- BaAu2SiSe4 (space group I222), neutral Se vacancy, 32-atom cell: DFT (r2SCAN) average outward movement of the atoms coordinating the defect site -1.094 Å, maximum change in position of a host atom 1.888 Å
- HfZrSeS5 (space group Pm, no. 6), mobile holes (h⁺): HSE06 with spin–orbit coupling thermopower S with 1e+18 carriers/cm³ at 600 K 662 uV/K, thermopower S with 1e+19 carriers/cm³ at 600 K 464 uV/K, thermopower S with 1e+20 carriers/cm³ at 600 K 268 uV/K, thermopower S with 1e+21 carriers/cm³ at 600 K 89 uV/K
- V12Ga3Si (space group Pmmm, no. 47): DFT (r2SCAN) logarithmic volume derivative of the magnetic moment 7.14, bulk modulus 157 GPa
- MgMnCl4 (space group P2/m): MGGAC (remark: doubtful) direction-averaged hole mass m_h (harmonic mean) 1.900 m0